Calculated properties

Ru<sub>2</sub>PtNi intermetallic (space group Cmmm) (+1.6% biaxial strain in the (100) plane) was studied in DFT (PBEsol), where its computed electronic band gap equals 0.00 eV. Within DFT (PBEsol), CuNiCo4 (space group F-43m) is found to have a lowest ω<sub>opt</sub>(Γ) (< 0 if imaginary) of 56.50 cm⁻¹. Within r2SCAN with HSE06 band edges, a praseodymium self-interstitial in Pr<sub>2</sub>O<sub>2</sub>Te (praseodymium oxytelluride) (space group I4/mmm) (in the growth that favours it most) is found to have a defect formation energy of the -3 charge state for E<sub>F</sub> at the valence band edge of 13.22 eV. Bi<sub>2</sub>PoSe<sub>2</sub> (space group R-3m) was studied in HSE06+D3, where its magnetization M equals 0.00 μ_B/atom. AlRhCu<sub>2</sub>Ni<sub>2</sub> intermetallic (space group Imm2) was studied in r2SCAN meta-GGA, where its atomic volume equals 12.0 Å³ per atom. Within r2SCAN meta-GGA, CaLa<sub>6</sub>Mg intermetallic (space group C2/m) is found to have a volume dependence of the magnetic moment, ∂ln m/∂ln V of 5.73 and a bulk modulus B of 21.0 GPa. Within optB88-vdW, 3R-zirconium dichloride is found to have a computed electronic band gap of 0.82 eV. Within r2SCAN meta-GGA, Mg14CdZnO16 (space group Pmmm) is found to have a bulk modulus of 166 GPa.